First-principles data

We ran DFT-r2SCAN on monoclinic Ti₃BiTe [P2₁/m] and found that its calculated band gap is 0.00 eV.